Calculated properties

* rock-salt CaSe, at 300 K: r²SCAN+rVV10 percentage ratio of third-order to harmonic forces under classical thermal sampling 17, percentage of the inverse lifetime of heat-carrying phonons due to four-phonon collisions 13, off-diagonal contribution to lattice thermal conductivity in percent 0.00
* Mg3Fe2O7 (Cmc2_1), at 300 K: r²SCAN+U percentage ratio of third-order to harmonic forces under classical thermal sampling 15, percentage of the inverse lifetime of heat-carrying phonons due to four-phonon collisions 12, off-diagonal contribution to lattice thermal conductivity in percent 22
* Ir2Al9 (P21/c), at 300 K: DFT (r2SCAN) percentage ratio of third-order to harmonic forces under classical thermal sampling 16, percentage of the inverse lifetime of heat-carrying phonons due to four-phonon collisions 18, off-diagonal contribution to lattice thermal conductivity in percent 14
* NiV2Te2O10 (P-1), at 600 K: r²SCAN+U percentage ratio of third-order to harmonic forces under classical thermal sampling 20, percentage of the inverse lifetime of heat-carrying phonons due to four-phonon collisions 11, off-diagonal contribution to lattice thermal conductivity in percent 24
* AgGeSiP3 (Cm), at 600 K: DFT (r2SCAN) percentage ratio of third-order to harmonic forces under classical thermal sampling 24, percentage of the inverse lifetime of heat-carrying phonons due to four-phonon collisions 18, off-diagonal contribution to lattice thermal conductivity in percent 2
* hexagonal Mn3Ge (P63/mmc), at 600 K: DFT (r2SCAN) percentage ratio of third-order to harmonic forces under classical thermal sampling 23, percentage of the inverse lifetime of heat-carrying phonons due to four-phonon collisions 21, off-diagonal contribution to lattice thermal conductivity in percent 13
* MgNi3F8 (R-3m), at 300 K: r²SCAN+U+rVV10 percentage ratio of third-order to harmonic forces under classical thermal sampling 21, percentage of the inverse lifetime of heat-carrying phonons due to four-phonon collisions 9, off-diagonal contribution to lattice thermal conductivity in percent 4
* Na2ZnPt2O6 (C2/m), at 600 K: DFT (r2SCAN) percentage ratio of third-order to harmonic forces under classical thermal sampling 20, percentage of the inverse lifetime of heat-carrying phonons due to four-phonon collisions 15, off-diagonal contribution to lattice thermal conductivity in percent 11
* Ba4GaTaO8 (Cmmm), at 300 K: DFT (r2SCAN) percentage ratio of third-order to harmonic forces under classical thermal sampling 16, percentage of the inverse lifetime of heat-carrying phonons due to four-phonon collisions 7, off-diagonal contribution to lattice thermal conductivity in percent 8
* AgSc(SeO4)2 (C2/m), at 300 K: DFT (r2SCAN) percentage ratio of third-order to harmonic forces under classical thermal sampling 16
* In7S10 (R32), at 600 K: r²SCAN+rVV10 percentage ratio of third-order to harmonic forces under classical thermal sampling 27, percentage of the inverse lifetime of heat-carrying phonons due to four-phonon collisions 27, off-diagonal contribution to lattice thermal conductivity in percent 33
* SrN (C2/m), at 300 K: DFT (r2SCAN) percentage ratio of third-order to harmonic forces under classical thermal sampling 21, off-diagonal contribution to lattice thermal conductivity in percent 4
* Ti2Pd2GaBi (I-42d), at 600 K: DFT (r2SCAN) percentage ratio of third-order to harmonic forces under classical thermal sampling 23, percentage of the inverse lifetime of heat-carrying phonons due to four-phonon collisions 8, off-diagonal contribution to lattice thermal conductivity in percent 4
* RbPdAlF6 (Pnma), at 300 K: DFT (r2SCAN) percentage ratio of third-order to harmonic forces under classical thermal sampling 19, percentage of the inverse lifetime of heat-carrying phonons due to four-phonon collisions 21, off-diagonal contribution to lattice thermal conductivity in percent 41
* Ba3CaSi2 (Ibam), at 600 K: DFT (r2SCAN) percentage ratio of third-order to harmonic forces under classical thermal sampling 28, percentage of the inverse lifetime of heat-carrying phonons due to four-phonon collisions 24, off-diagonal contribution to lattice thermal conductivity in percent 25
* NiV(PO4)2 (P2_1/m), at 300 K: r²SCAN+U percentage ratio of third-order to harmonic forces under classical thermal sampling 13, percentage of the inverse lifetime of heat-carrying phonons due to four-phonon collisions 5, off-diagonal contribution to lattice thermal conductivity in percent 3
* GdSF (P4/nmm), at 600 K: DFT (r2SCAN) percentage ratio of third-order to harmonic forces under classical thermal sampling 19, percentage of the inverse lifetime of heat-carrying phonons due to four-phonon collisions 11, off-diagonal contribution to lattice thermal conductivity in percent 10
* Pb2TeO5 (C2/c), at 300 K: DFT (r2SCAN) percentage ratio of third-order to harmonic forces under classical thermal sampling 15, percentage of the inverse lifetime of heat-carrying phonons due to four-phonon collisions 17, off-diagonal contribution to lattice thermal conductivity in percent 26
* CsI2Br (Pnma), at 300 K: r²SCAN+rVV10 percentage ratio of third-order to harmonic forces under classical thermal sampling 27, percentage of the inverse lifetime of heat-carrying phonons due to four-phonon collisions 12, off-diagonal contribution to lattice thermal conductivity in percent 27
* Ni2B (I4/mcm), at 600 K: DFT (r2SCAN) percentage ratio of third-order to harmonic forces under classical thermal sampling 23, percentage of the inverse lifetime of heat-carrying phonons due to four-phonon collisions 17, off-diagonal contribution to lattice thermal conductivity in percent 4
* olivine FePO4, at 300 K: r²SCAN+U percentage ratio of third-order to harmonic forces under classical thermal sampling 13, percentage of the inverse lifetime of heat-carrying phonons due to four-phonon collisions 5, off-diagonal contribution to lattice thermal conductivity in percent 4
* CaZnPF (P4/nmm), at 600 K: DFT (r2SCAN) percentage ratio of third-order to harmonic forces under classical thermal sampling 30, percentage of the inverse lifetime of heat-carrying phonons due to four-phonon collisions 16, off-diagonal contribution to lattice thermal conductivity in percent 13
* Er2O2Se (P-3m1), at 300 K: DFT (r2SCAN) percentage ratio of third-order to harmonic forces under classical thermal sampling 14, percentage of the inverse lifetime of heat-carrying phonons due to four-phonon collisions 6, off-diagonal contribution to lattice thermal conductivity in percent 1
* RhSF (P3m1), at 600 K: r²SCAN+rVV10 percentage ratio of third-order to harmonic forces under classical thermal sampling 21, percentage of the inverse lifetime of heat-carrying phonons due to four-phonon collisions 9, off-diagonal contribution to lattice thermal conductivity in percent 1